Computed values

| Crystal | Space group | Functional | Result |
|---|---|---|---|
| InGa<sub>2</sub>AlO<sub>6</sub> | Cm | MACE-MPA-0+D3(BJ) (machine-learned potential) | volume of the unit cell 224.2 Å³; number of formula units Z 2; volume per atom 11.21 Å³ |
| PtZn<sub>2</sub> | Cmcm | r2SCAN | unit cell volume 169.0 Å³; number of formula units Z 4 |
| GaN | Fmm2 | rev-vdW-DF2 | cell volume (8 atoms) 110.1 Å³ |
| ZrFe<sub>3</sub>CoP<sub>2</sub> | Amm2 | r2SCAN | volume of the unit cell 352.8 Å³; number of atoms in the cell 28; volume per atom 12.60 Å³ |
| Pd<sub>2</sub>Au | Immm | BLYP | volume of the unit cell 104.7 Å³; number of atoms in the cell 6 |
| Ag<sub>2</sub>InAlSe<sub>4</sub> | I-4 | r2SCAN | unit cell volume 421.0 Å³; number of formula units Z 2 |
| Sc2CuN | P4/nmm | r2SCAN | unit cell volume 227.4 Å³; number of atoms in the cell 16; volume per atom 14.21 Å³ |
| Sm<sub>2</sub>MgCF<sub>4</sub> | R-3m | r2SCAN | unit-cell volume (hexagonal axes, 24 atoms) 330.5 Å³ |
| Ti3Nb3Si4 | Amm2 | PET-OMAD-S (machine-learned potential) | unit cell volume 303.6 Å³; number of atoms in the cell 20 |
| TlCl | Fm-3m | TM | unit cell volume 258.1 Å³; number of atoms in the cell 8 |
| FeTaF<sub>6</sub> | Fm-3m | r2SCAN+rVV10 | unit cell volume 513.1 Å³; number of atoms in the cell 32; volume per atom 16.03 Å³ |
| SnF<sub>3</sub> | R-3 | r2SCAN+rVV10 | unit cell volume (hexagonal axes) 378.5 Å³; number of atoms in the cell 24; volume per atom 15.77 Å³ |